Calculated properties

ScSbSe3 in R3m (at 600 K) was studied in r2SCAN+rVV10, where its frequency at which the normalised accumulated lattice thermal conductivity reaches 50% equals 37 cm⁻¹ and its frequency at which the normalised accumulated lattice thermal conductivity reaches 90% equals 96 cm⁻¹. Within LC-ωPBE+SOC, rubidium magnesium antimonide (RbMg4Sb3) in P4/mmm (remark: without LO-TO splitting) is found to have a maximum zone-center phonon frequency (no LO-TO splitting) of 295 cm⁻¹. PuB2C in R-3m was studied in r2SCAN, where its electron occupation of the 2p subshell per carbon atom equals 3.1 and its occupied C 2p band center relative to the Fermi level equals -4.71 eV. Within r2SCAN with spin–orbit coupling, thorium tritelluride (ThTe3) in P21/m (remark: The undoped crystal's own electrons and holes change the coefficient by 10 μV/K or more up to 10¹⁹ per cm³ at 600 K and up to 10²⁰ at 900 K, and the second set's often at heavier doping and lower temperature too. Those values, of which some even have their sign reversed, hang on the gap, and on giving electrons and holes the same relaxation time. r2SCAN usually makes a gap too narrow) is found to have a thermoelectric power of the undoped crystal at 300 K with density-of-states scattering of -261 μV/K, a thermoelectric power of the undoped crystal at 600 K with density-of-states scattering of -350 μV/K and a thermoelectric power of the undoped crystal at 900 K with density-of-states scattering of -336 μV/K. The (100) face of magnesium palladium silver silicide (Mg5Pd6Ag4Si16) in F-43m was studied in r2SCAN, where its specific surface energy equals 0.86 J/m². Within r2SCAN+U, Sr2Pb2GdCu3O8 in P4/mmm is found to have an electron occupation of the 4f subshell per gadolinium atom of 7.1, a mean energy of the filled gadolinium 4f states measured from the valence band edge of -3.25 eV, an electron occupation of the 3d subshell per copper atom of 9.3, a mean energy of the filled copper 3d states measured from the valence band edge of -3.56 eV, an electron occupation of the 2p subshell per oxygen atom of 5.1 and a mean energy of the filled oxygen 2p states measured from the valence band edge of -2.86 eV. Within vdW-DF-cx, niobium chromium fluoride (NbCrF6) in P4/mmm is found to have a near-Fermi-level density of states (DOS, window half-width ≈ 0.2 eV) of 0.739 states/eV per atom, a spin polarization near the Fermi level of 40.88 % and a max. atomic spin moment ms of 3.598 μ_B. Within r2SCAN, Ca3LaPt4 in P4/mmm is found to have a Fermi-level DOS projected onto Ca 3d orbitals (per eV per Ca atom) of 0.22, a Fermi-level DOS projected onto La 5d orbitals (per eV per La atom) of 0.64, a Fermi-level DOS projected onto La 4f orbitals (per eV per La atom) of 0.034 and a Fermi-level DOS projected onto Pt 5d orbitals (per eV per Pt atom) of 0.094. Within r2SCAN+rVV10, francium sulfide (Fr2S3) in Cmc21 is found to have a computed E_gap of 1.58 eV. Electrons in SrZrO3 in Pnma was studied in r2SCAN with spin–orbit coupling, where its (S²σ/τ)_max at T = 300 K equals 14 ×10¹⁰ W/(m K² s), its (S²σ/τ)_max at T = 600 K equals 45 ×10¹⁰ W/(m K² s) and its (S²σ/τ)_max at T = 900 K equals 78 ×10¹⁰ W/(m K² s). Ba4AgAu in P4/mmm was studied in r2SCAN, where its optical absorption per unit volume of a small spherical particle in water between 400 and 700 nm equals 38 μm²/μm³ and its optical absorption per unit volume of a small spherical particle in water between 700 and 1350 nm equals 8.7 μm²/μm³. intermetallic LaCoZn3 in Pm-3m (under 15 GPa pressure) was studied in mTASK (remark: doubtful), where its spin polarization near the Fermi level equals -12.87 % and its max. atomic spin moment ms equals 1.306 μ_B.